At the r2SCAN+U level, Li₃Fe₅Mo₂O₁₀ (space group P-1, no. 2) shows a unit cell volume of 196.4 Å³ and a number of formula units Z of 1. At the PBEsol level, Rb2YScS4 (space group P-3m1) shows a unit cell volume of 199.4 Å³ and a number of formula units Z of 1. At the PET-OMAD-S (machine-learned potential) level, HfZr₅N₆ (space group C2/m, no. 12) shows a volume of the unit cell of 281.0 Å³ and a number of atoms in the cell of 24. At the r2SCAN level, WS₃ (space group P4/nmm, no. 129) (remark: doubtful: it relaxed to a cell whose proportions differ from the given one's by over 8%) shows a cell volume V of 241.2 Å³ and a number of atoms in the cell of 8. At the SevenNet-0 (machine-learned potential) level, Sn₃SSeTe (space group P3m1, no. 156) shows a cell volume V of 174.3 Å³ and a number of atoms in the cell of 6. According to PBEsol, FeGa (space group Pm-3m) has a unit cell volume (2 atoms) of 23.24 Å³. According to r2SCAN+rVV10, Ni₃Tl₂Se₂ (space group R-3m, no. 166) has a cell volume V (hexagonal axes) of 378.6 Å³, a number of formula units Z of 3 and a volume per atom of 18.03 Å³. At the r2SCAN+rVV10 level, BaSnTeS (space group P4/nmm, no. 129) shows a cell volume V of 259.7 Å³ and a number of formula units Z of 2. According to r2SCAN+rVV10, Ba2Ga6Se11 (space group P1) has a unit cell volume (19 atoms) of 504.1 Å³. According to PBEsol, SmCoGa (space group P4/nmm) has a unit cell volume (6 atoms) of 114.4 Å³ and a volume per atom of 19.07 Å³. At the PBE+D3(BJ) level, WMoS4 (space group Pmma) shows a unit-cell volume of 208.1 Å³ and a number of atoms in the cell of 12. At the r2SCAN+rVV10 level, MgPdZn₂ (space group I4/mmm, no. 139) shows a cell volume (Z = 2) of 116.6 Å³. At the r2SCAN+rVV10 level, MgSb4Se7 (space group P-3m1) shows a volume of the conventional unit cell of 314.6 Å³ and a number of formula units Z of 1. According to PBEsol, InSn2TaO6 (space group Fm-3m) has a unit cell volume of 543.5 Å³ and a number of formula units Z of 4. According to r2SCAN, ScTi2N3 (space group Immm) has a unit-cell volume (Z = 2) of 120.2 Å³ and a volume per atom of 10.02 Å³. According to PBEsol, InNbO₄ (space group P2/c, no. 13) has a conventional cell volume of 144.7 Å³ and a number of atoms in the cell of 12. According to TPSS, 3C-SiC (space group F-43m, no. 216) has a volume of the unit cell of 83.14 Å³ and a number of atoms in the cell of 8. At the r2SCAN+D3(BJ) level, Mo3Pt5 (space group Pbam) shows a unit cell volume (Z = 2) of 240.4 Å³ and a volume per atom of 15.02 Å³. According to PET-MAD-S 1.6 (machine-learned potential), NaBi3 (space group P63/mmc) has a volume of the conventional unit cell (Z = 2) of 240.3 Å³. According to MACE-MPA-0 (machine-learned potential), ordered Hg₀.₅Zn₀.₅Se (space group I-42d, no. 122) has a volume of the unit cell of 432.6 Å³, a number of atoms in the cell of 16 and a volume per atom of 27.04 Å³. According to SevenNet-0 (machine-learned potential), Sr₃CaTe₄ (space group Cmmm, no. 65) has a unit cell volume of 587.7 Å³ and a number of formula units Z of 2. According to r2SCAN, ordered Rb₀.₅Na₀.₅MgF₃ (space group P4mm, no. 99) has a unit cell volume (10 atoms) of 126.5 Å³ and a volume per atom of 12.65 Å³. At the r2SCAN level, TiCo5Bi (space group P4/mmm) shows a volume of the unit cell (Z = 2) of 209.3 Å³ and a volume per atom of 14.95 Å³. According to r2SCAN+rVV10, C15H22O2 (space group C2) has a unit cell volume of 1256 Å³ and a number of formula units Z of 4.